Computed values

Sr4SeTe3 in Cmmm
functional: GAM
volume of the unit cell: 608.0 Å³
number of formula units Z: 2
volume per atom: 38.00 Å³

strontium gallium oxide (SrGa$_4$O$_7$) in C2/c, monoclinic
functional: r2SCAN meta-GGA
volume of the unit cell: 683.1 Å³
number of formula units Z: 4
volume per atom: 14.23 Å³

Ti-Sn compound Ti$_3$Sn in Cmcm, orthorhombic
functional: vdW-DF2
volume of the unit cell: 306.3 Å³
number of atoms in the cell: 16

sodium lithium oxide (NaLiO$_2$) in P6$_3$/mmc, hexagonal
functional: r2SCAN-L
volume of the unit cell: 79.74 Å³
number of formula units Z: 2
volume per atom: 9.968 Å³